Computed values

Q: What does r²SCAN+rVV10 give for the Si₂N₂O (010)/Ba₂SnO₄ (001) interface?
A: The work of interfacial separation is 1.64 J/m2, the shortest film–substrate distance is 1.63 Å and the interface dipole potential step ΔV is 3.84 eV.

Q: What does DFT (r2SCAN) give for Pd₆Mg₅Sb (space group Cmmm)?
A: The average Bader volume of Mg is 5.6 Å^3, the average Bader volume of Pd is 24.3 Å^3 and the average Bader volume of Sb is 20.1 Å^3.

Task: estimate the DFT (r2SCAN) result for strontium selenite(0 1 1) (space group Pnma) (O-terminated, with Sr beneath).
Answer: outward displacement of the outermost O atoms relative to the slab centre -0.07 Å

Q: What does DFT (r2SCAN) give for CaMn2Ga9 (space group P6/mmm)?
A: The Mn quadrupolar coupling magnitude is 27.2 MHz and the highest-frequency Mn NQR line is 8.16 MHz.